Computed values

monoclinic GeS₂Se₂Sn (No. 11) / rVV10 / cell volume V 284.2 Å³ / number of formula units Z 2
hexagonal AgAu₈PdSr₂ (No. 187) / DFT (PBEsol) / cell volume V 244.2 Å³ / number of atoms in the cell 12
SrCdSi (P-6m2) / DFT (PBE) / cell volume (3 atoms) 82.10 Å³
hexagonal Au₂Ba (No. 191) / r2SCAN meta-GGA (remark: doubtful) / conventional cell volume (3 atoms) 85.03 Å³